Calculated properties

[DFT-r2SCAN] Sc2Si [#62]: states at the Fermi level = 0.45 per eV per atom
[DFT-r2SCAN] SnPd2SrSi [#129]: electron phonon coupling lambda = 0.67, three lowest branches share of lambda = 42 %, superconducting temperature = 2.2 K, superconducting temperature anisotropic = 3.0 K, superconducting temperature by McMillan's formula = 2.5 K, superconducting temperature by Allen and Dynes formula = 2.6 K
[r2SCAN+rVV10] ThOS (001)/CuBr (100): work of separation = 0.80 J/m², shortest distance across = 2.32 Å, interface dipole = -0.03 eV
[r2SCAN with HSE06 band edges] AlGaZnO4 [#74], Zn-site vacancy, at the defect's most favorable μ limit: formation energy with Fermi level at valence band top (charge +4) = 1.96 eV, formation energy with Fermi level at valence band top (charge +2) = 2.66 eV, formation energy with Fermi level at valence band top (charge -1) = 5.87 eV, formation energy with Fermi level at valence band top (charge -2) = 8.10 eV